crystal; space group; method; quasi-particle gap from single-shot GW [eV]
LiGeON; Pca21; G0W0 from r2SCAN; 5.89